lithium nitridoferrate(II) (Immm, No. 71) by PET-OMat-S (machine-learned potential) → unit-cell volume 170.7 Å³, number of atoms in the cell 14
Pt2VTaSe8 (P-1, No. 2) by r²SCAN+rVV10 → volume of the conventional unit cell (Z = 1) 266.5 Å³, volume per atom 22.21 Å³
1T-titanium ditelluride by rVV10 → volume of the conventional unit cell (Z = 1) 84.51 Å³
ZrHf2CaN4 (Imma, No. 74) by r2SCAN → conventional cell volume 391.7 Å³, number of atoms in the cell 32
Sb2AlGaN4 (Pm, No. 6) by SevenNet-l3i5 (machine-learned potential) → cell volume V 239.9 Å³, number of formula units Z 2
Ti2GeC MAX phase by revPBE+D3 → unit-cell volume 101.6 Å³, number of formula units Z 2
CuAu3Li16 (I4/m) by MACE-MPA-0 (machine-learned potential) → volume of the unit cell (Z = 2) 656.1 Å³
Cs4TaNb3N8 (P-4) by SevenNet-l3i5 (machine-learned potential) → cell volume V 352.1 Å³, number of atoms in the cell 16
TiSi2O6 (C2) by rigid-ion Morse (force field) → unit-cell volume 258.5 Å³, number of atoms in the cell 18, volume per atom 14.36 Å³
Pt4Pd2Sb (P1, No. 1) by r2SCAN → cell volume V 222.2 Å³, number of formula units Z 2
FeRuNbSc (P4mm, No. 99) by SevenNet-l3i5 (machine-learned potential) → cell volume 62.21 Å³, number of formula units Z 1
Zr2MnNi3Sb3 (Imm2) by r2SCAN → volume of the unit cell (18 atoms) 334.6 Å³
L12 Pb3La by rev-vdW-DF2 → unit cell volume 125.4 Å³, number of atoms in the cell 4
SnHfSr2O6 (Fm-3m, No. 225) by PBE → unit cell volume 562.0 Å³, number of atoms in the cell 40, volume per atom 14.05 Å³
cubic CsPbBr3 (Pm-3m) by PBEsol → unit cell volume 203.0 Å³, number of atoms in the cell 5
NbNi (Pm-3m, No. 221) by OFR2 → volume of the unit cell (2 atoms) 28.26 Å³, volume per atom 14.13 Å³
tellurium disulfide (C2, No. 5) by vdW-DF-cx (remark: doubtful: it relaxed to a cell whose proportions differ from the given one's by over 8%) → cell volume (6 atoms) 147.0 Å³
GaIn2BP4 (Aem2, No. 39) by PBEsol → cell volume (Z = 4) 637.2 Å³
NbTiHf2N4 (I-4m2, No. 119) by RPBE → volume of the conventional unit cell 180.0 Å³, number of formula units Z 2
AuCs3Cl2 (I4/mmm, No. 139) by N12 → unit cell volume 541.8 Å³, number of atoms in the cell 12, volume per atom 45.15 Å³
GaZr6O (R-3, No. 148) by BEEF-vdW → volume of the conventional unit cell (hexagonal axes, Z = 3) 476.5 Å³, volume per atom 19.85 Å³
LaSc3O6 (R-3) by r2SCAN → volume of the conventional unit cell (hexagonal axes) 421.4 Å³, number of atoms in the cell 30, volume per atom 14.05 Å³
indium phosphide by PET-MAD-S 1.6 (machine-learned potential) → unit-cell volume 205.7 Å³, number of atoms in the cell 8
NaCl-type barium telluride by LDA → unit cell volume 325.1 Å³, number of atoms in the cell 8, volume per atom 40.64 Å³
TiFe3Bi3CaO12 (R3, No. 146) by PBEsol (remark: doubtful) → volume of the conventional unit cell (hexagonal axes) 698.0 Å³, number of formula units Z 3
InBiBa2S5 (Cmc2_1, No. 36) by vdW-DF3-opt2 → cell volume V (36 atoms) 971.3 Å³, volume per atom 26.98 Å³
Sr4PbTeSe4 (I4/m) by PBEsol → unit cell volume (20 atoms) 614.4 Å³
NaRb5S2Te (P4/mmm, No. 123) by HSE06 → volume of the unit cell (9 atoms) 450.0 Å³
NaCl-type indium monotelluride by r2SCAN → unit cell volume 241.7 Å³, number of atoms in the cell 8
AgY2Cd (P4/mmm, No. 123) by MACE-MPA-0 (machine-learned potential) → cell volume 101.4 Å³, number of atoms in the cell 4
Sn3Pt12Ta (R-3m, No. 166) by r2SCAN → cell volume (hexagonal axes, Z = 3) 775.7 Å³
NbNi3Al4 (Pm) by HSE06 → cell volume 106.8 Å³, number of formula units Z 1